Simulation summary

compound	space group	theory	remark	formation energy [eV atom⁻¹]	experiment
CoNi₅Al₆	Cmmm	r2SCAN meta-GGA	-	-0.65	-
Ba₂SrOs₃Ir₃B₆	Cmme	r2SCAN meta-GGA	-	-0.45	-
Ba₃CaBiTe₂Br	Immm	r2SCAN meta-GGA	-	-1.85	-
CsRbGeO₂S	C2/m	r2SCAN meta-GGA	-	-1.64	-
Rb₂SeCl₄IBr	I4mm	GGA-PBEsol	-	-1.13	-
Ho₂FeC₄	Ibam	r2SCAN meta-GGA	-	-0.38	-
MgAl₂Te₂S₂	P-3m1	r2SCAN+rVV10	-	-1.04	-
monoclinic zinc diarsenide	-	revPBE+D3	-	-0.02	formation enthalpy = -41.8 kJ/mol, or -0.144 eV/atom (single crystal, 298.15 K)
Ag₄Au₅Zn	P4/mmm	r2SCAN meta-GGA	-	-0.11	-
KMgAsO₄·6H₂O	Pmn2₁	r2SCAN+rVV10	-	-1.37	-
C₈H₁₁FN₆O₇	Cc	r2SCAN+rVV10	-	-0.54	-
wolfram	Im-3m	r2SCAN meta-GGA	-	0.00	-
LaAgIn₃	C2/m	r2SCAN meta-GGA	-	-0.39	-
BaAg3Ga	I4mm	GGA-PBEsol	-	-0.22	-
Mg₃Pd₄As	R-3m	r2SCAN meta-GGA	-	-0.62	-
TiSn	P6/mmm	TPSS	doubtful	-0.27	-